Calculations on Mg3RuRh2Ga3 (space group P-62m, hexagonal) with r2SCAN meta-GGA yield a V_zz at the Mg nucleus of -0.87 ×10²¹ V/m², a (V_xx − V_yy)/V_zz at the Mg site of 0.32, a magnitude of e²qQ/h at the Mg site of 4.20 MHz, a highest pure quadrupole resonance frequency of magnesium of 1.24 MHz, a V_zz at the Ru nucleus of -5.35 ×10²¹ V/m² and a (V_xx − V_yy)/V_zz at the Ru site of 0.00.
With r2SCAN+rVV10 with HSE06 band edges, we obtain for a missing palladium atom (v_Pd) in Pd3P2S8 (space group P-3m1, trigonal) (optimal growth conditions for forming the defect) a defect formation energy at the valence band maximum (q = -1) of 2.58 eV and a defect formation energy at the valence band maximum (q = -2) of 4.39 eV.